Computed values

r²SCAN+rVV10 gives BaTi8S16 in P-3m1 a volume-normalised absorption cross-section of a small spherical particle in water over 400–700 nm of 16 μm²/μm³ and a volume-normalised absorption cross-section of a small spherical particle in water over 700–1350 nm of 3.9 μm²/μm³.

DFT-r2SCAN gives BaPdAl4 in Pmma a volume-normalised absorption cross-section of a small spherical particle in water over 400–700 nm of 12 μm²/μm³ and a volume-normalised absorption cross-section of a small spherical particle in water over 700–1350 nm of 5.0 μm²/μm³.

r²SCAN+U gives In2CrF4 in I4/mmm a volume-normalised absorption cross-section of a small spherical particle in water over 400–700 nm of 2.9 μm²/μm³ and a volume-normalised absorption cross-section of a small spherical particle in water over 700–1350 nm of 8.0 μm²/μm³.

DFT-r2SCAN gives Ca3Pd3Sn in Cmcm a volume-normalised absorption cross-section of a small spherical particle in water over 400–700 nm of 31 μm²/μm³ and a volume-normalised absorption cross-section of a small spherical particle in water over 700–1350 nm of 6.0 μm²/μm³.

DFT-r2SCAN predicts that TaAuAl2 in P4/mmm has a volume-normalised absorption cross-section of a small spherical particle in water over 400–700 nm of 13 μm²/μm³ and a volume-normalised absorption cross-section of a small spherical particle in water over 700–1350 nm of 7.4 μm²/μm³.

DFT-r2SCAN predicts that Mn2Ru in Fd-3m has a volume-normalised absorption cross-section of a small spherical particle in water over 400–700 nm of 9.4 μm²/μm³ and a volume-normalised absorption cross-section of a small spherical particle in water over 700–1350 nm of 3.6 μm²/μm³.

r²SCAN+rVV10 predicts that BiPd2Te2 in P63/mmc has a volume-normalised absorption cross-section of a small spherical particle in water over 400–700 nm of 17 μm²/μm³ and a volume-normalised absorption cross-section of a small spherical particle in water over 700–1350 nm of 3.8 μm²/μm³.

r²SCAN+rVV10 gives CaLa3Se4 in Pm-3m a volume-normalised absorption cross-section of a small spherical particle in water over 400–700 nm of 21 μm²/μm³ and a volume-normalised absorption cross-section of a small spherical particle in water over 700–1350 nm of 29 μm²/μm³.

r²SCAN+rVV10 gives SnSbTe2 in P4/mmm a volume-normalised absorption cross-section of a small spherical particle in water over 400–700 nm of 9.7 μm²/μm³ and a volume-normalised absorption cross-section of a small spherical particle in water over 700–1350 nm of 1.9 μm²/μm³.

DFT-r2SCAN predicts that YbNiIn4 in Cmcm has a volume-normalised absorption cross-section of a small spherical particle in water over 400–700 nm of 13 μm²/μm³ and a volume-normalised absorption cross-section of a small spherical particle in water over 700–1350 nm of 4.0 μm²/μm³.

DFT-r2SCAN gives Ti2MoSi2 in P4/mbm a volume-normalised absorption cross-section of a small spherical particle in water over 400–700 nm of 11 μm²/μm³ and a volume-normalised absorption cross-section of a small spherical particle in water over 700–1350 nm of 5.0 μm²/μm³.

DFT-r2SCAN predicts that LaNiCu2 in Cmcm has a volume-normalised absorption cross-section of a small spherical particle in water over 400–700 nm of 17 μm²/μm³ and a volume-normalised absorption cross-section of a small spherical particle in water over 700–1350 nm of 5.9 μm²/μm³.

r²SCAN+rVV10 predicts that SnNb4Se8 in C2/m has a volume-normalised absorption cross-section of a small spherical particle in water over 400–700 nm of 7.9 μm²/μm³ and a volume-normalised absorption cross-section of a small spherical particle in water over 700–1350 nm of 2.9 μm²/μm³.

DFT-r2SCAN predicts that Rh3In2Se2 in R-3m has a volume-normalised absorption cross-section of a small spherical particle in water over 400–700 nm of 15 μm²/μm³ and a volume-normalised absorption cross-section of a small spherical particle in water over 700–1350 nm of 4.3 μm²/μm³.

DFT-r2SCAN predicts that Rh2ZnIn in Fm-3m has a volume-normalised absorption cross-section of a small spherical particle in water over 400–700 nm of 18 μm²/μm³ and a volume-normalised absorption cross-section of a small spherical particle in water over 700–1350 nm of 7.2 μm²/μm³.

DFT-r2SCAN predicts that Cr6AlGe in Pm-3 has a volume-normalised absorption cross-section of a small spherical particle in water over 400–700 nm of 9.6 μm²/μm³ and a volume-normalised absorption cross-section of a small spherical particle in water over 700–1350 nm of 3.7 μm²/μm³.